First-principles data

Crystal & Space group & Case & Functional & Band gap used in the calculation (HSE06 with spin-orbit coupling) [eV] \\
\hline
BeICl & I2$_1$2$_1$2$_1$ & temperature: 300, bands: hse06, carriers: holes, doping: 19 & r²SCAN's bands fitted to HSE06's (with spin-orbit coupling) & 5.18 \\
Cs$_2$TlBiBr$_6$ & P2$_1$/c & temperature: 300, bands: hse06, carriers: holes, doping: 19 & r²SCAN's bands fitted to HSE06's (with spin-orbit coupling) & 1.45 \\
LuAgCd$_3$Se$_5$ & P3m1 & temperature: 300, bands: hse06, carriers: electrons, doping: 19 & r²SCAN's bands fitted to HSE06's (with spin-orbit coupling) & 1.44 \\
NaAlS$_2$ & R$\bar{3}$m & temperature: 300, bands: hse06, carriers: holes, doping: 19 & r²SCAN's bands fitted to HSE06's (with spin-orbit coupling) & 3.55 \\
LuAgCd$_2$Se$_4$ & P3m1 & temperature: 300, bands: hse06, carriers: electrons, doping: 19 & r²SCAN's bands fitted to HSE06's (with spin-orbit coupling) & 1.62 \\